First-principles data

[r2SCAN+rVV10] C15H14N2OS2 (P-1, no. 2): hole effective mass along a direction 22° from [11−1] = 21 mₑ, hole effective mass along a direction 30° from [1−10] = 39 mₑ
[rev-vdW-DF2] CrB-type PtZr: heat of formation = -1.13 eV/atom; vs lab value: formation enthalpy -190 kJ/mol, or -0.99 eV/atom
[G₀W₀@r2SCAN] Be2Si2C3 (P4_2/nmc, no. 137): hole Fermi-surface complexity factor from one-shot GW = 6.9, G₀W₀ quasiparticle hole mass in the direction of smallest mass = 0.81 mₑ, mh* (G0W0, heaviest direction) = 1.90 mₑ, assured G₀W₀ valence-band complexity factor = 6.9, assured hole DOS mass mdh from single-shot GW = 3.62 mₑ
[r2SCAN] crystalline Sc/a-Al2O3, interfacial oxygen 4.5 nm⁻² (remark: a learned potential made the glass): electrode work function (WF) after interface cleavage = 3.216 eV, unrelaxed work of separation = 3.728 J/m2